formula; symmetry; theory; V/N [Å³/atom]
CdZn3O4; P1; DFT (PBEsol); 12.9